Calculated properties

1. Hf<sub>3</sub>Nb<sub>2</sub>S<sub>10</sub> (I4/mmm, #139): MACE-MPA-0 (machine-learned potential) unit cell volume 587.2 Å³, number of formula units Z 2, volume per atom 19.57 Å³
2. CsH2As (Amm2): PET-OMat-S+D3(BJ) (machine-learned potential) unit cell volume (8 atoms) 183.7 Å³
3. BaO<sub>7</sub>Rb<sub>2</sub>Ta<sub>2</sub> (I4/mmm, #139): DFT (r2SCAN) unit cell volume 369.6 Å³, number of atoms in the cell 24, volume per atom 15.40 Å³
4. Ca<sub>2</sub>MgO<sub>3</sub> (P-3m1, #164): SG4 unit cell volume 73.10 Å³, number of formula units Z 1